Computed values

In3Sn [C2/m] / r2SCAN / unscreened Drude plasma frequency ħω_p 9.32 eV / minimum unscreened plasma energy over polarizations 9.00 eV / lowest-energy plasmon 11.54 eV / plasmonic quality factor −ε_1/ε_2 at 633 nm 2.0 / solar absorptance α_s (opaque) 11 % / visible light transmission (VLT) through a 10 nm film 13 %
CaGe4O9 [C2] / r2SCAN / V/N 12.1 Å3/atom